r2SCAN50 run on BaWO4 (space group Cmcm) (remark: doubtful: it includes the strain energy of another functional's geometry) finished: ΔE (vs. I41/a phase) = 108.1 meV/atom